According to r²SCAN, Co3IrS8 in R-3, #148 has a cell volume V (hexagonal axes) of 524.9 Å³ and a number of formula units Z of 3.